Simulation summary

NaEuP4O12 [P21/c] by r2SCAN meta-GGA -> unit cell volume (Z = 4) 927.4 Å³